Computed values

monoclinic Gd2WO6 by r2SCAN -> Pugh ratio (K/G) 2.29, compressional wave velocity 4.87 km/s, transverse wave speed cT 2.56 km/s, mean sound velocity vm 2.86 km/s, Debye characteristic temperature 360 K, minimum lattice thermal conductivity 1.0 W/(m·K)
tetragonal BeTe (No. 136) by HLE16 -> mean electronic dielectric constant ε∞ 5.912, direction-averaged n(0) 2.431, birefringence Δn (ne − no) -0.036; vs experimental value: BeTe (F-43m): refractive index 2.65 (at 589 nm); BeTe (zinc blende, F-43m): electronic permittivity 7 (298 K, infrared reflection)
monoclinic C6Br4O6Ru2 (No. 12), at 0.5 GPa by DSH -> calculated energy gap 5.2 eV
orthorhombic Sr3In2Sn2 (No. 71) by HSE06 -> calculated energy gap 0.0 eV
P-62m TaN(10-10) on C2/m As2Te3(100) by r²SCAN+rVV10 -> shortest interfacial contact distance 2.55 Å, interface dipole potential 0.324 eV
tetragonal CsKPdH2 (No. 107) by r2SCAN -> average electron effective mass 0.44 m0
langasite Ba3Fe3NbSi2O14 by r²SCAN+U and HSE06 -> electronic contribution to the dielectric constant 3.61, ionic dielectric constant 10.9, refractive index n 1.90, linear birefringence 0.091, below-bandgap Fresnel reflectance 0.096, electronic polarizability volume 37.1 Å³ per formula unit
tetragonal MgBeGeSiAs4 (No. 82) by WC -> mh* (harmonic average over directions) 0.206 m0